DFT results

- NiBaF6(01-12) (R-3m), outermost layer F, subsurface 2 F, from the bulk band edges: r2SCAN+U surface electron affinity χ 6.9 eV
- melilite-type MgSr2Ge2O7(101), outermost layer O (out of GeO), subsurface Sr, O, O, Ge (out of GeO) and O, from the bulk band edges: HSE06 hybrid DFT surface electron affinity χ 1.9 eV
- BaLa2FeS5 (I4/mcm), (101) surface, ending in half a plane of S over La, from the bulk band edges: r2SCAN meta-GGA surface electron affinity χ 4.3 eV
- Cd4OS3 (Pmn21), (100) surface, ending in Cd2OS over Cd, from the bulk band edges: r2SCAN meta-GGA surface electron affinity χ 4.8 eV
- Al2AuCuTe4(102) (I-4), outermost layer CuAuAl2Te3, subsurface Te, from the bulk band edges: HSE06 hybrid DFT surface electron affinity χ 3.8 eV
- K2S2O5(010) (P2_1/m), slab thickness = 6.1 Å: HSE06 hybrid DFT surface electron affinity χ 1.6 eV
- C2H6CdO6(100) (P2_1/c), outermost layer HO2, subsurface C, from the bulk band edges: HSE06 hybrid DFT surface electron affinity χ 1.7 eV
- InGeSe3 (P-31m), (10-13) surface, ending in Se over Se, Ge (out of GeSe), Se (out of GeSe), In, Se and Se, from the bulk band edges: HSE06 hybrid DFT surface electron affinity χ 4.8 eV